First-principles data

[r²SCAN] Cd2OS (space group Cm, no. 8): stiffness matrix element C46 = 5.2 GPa
[r²SCAN] AuRuP2O8 (space group P-1, no. 2): stiffness matrix element C24 = -25.1 GPa, stiffness matrix element C25 = -16.8 GPa, stiffness matrix element C26 = -9.4 GPa, stiffness matrix element C34 = -20.9 GPa, stiffness matrix element C35 = -32.5 GPa, stiffness matrix element C36 = -5.1 GPa
[r²SCAN] Al4Pd2Ca (space group P4_2/mnm, no. 136): stiffness matrix element C11 = 115 GPa, stiffness matrix element C12 = 89.5 GPa, stiffness matrix element C13 = 83.4 GPa, stiffness matrix element C33 = 175 GPa, stiffness matrix element C44 = 39.9 GPa, stiffness matrix element C66 = 14.3 GPa
[r²SCAN] La2CuZnAs2O2 (space group P-4m2): stiffness matrix element C11 = 154 GPa, stiffness matrix element C12 = 49.2 GPa, stiffness matrix element C13 = 57.0 GPa, stiffness matrix element C33 = 84.5 GPa, stiffness matrix element C44 = 40.4 GPa, stiffness matrix element C66 = 49.9 GPa
[r²SCAN] Nb3Te4 (space group C2/m, no. 12): stiffness matrix element C44 = 43.3 GPa, stiffness matrix element C55 = 37.0 GPa, stiffness matrix element C66 = 45.9 GPa, stiffness matrix element C15 = -6.2 GPa, stiffness matrix element C25 = 12.3 GPa, stiffness matrix element C35 = 12.1 GPa